First-principles data

nickel metasilicate (C2/c, no. 15) was studied in r2SCAN meta-GGA (remark: other calculations of this phase find no net moment), where its total spin moment per formula unit equals 2.0 μB.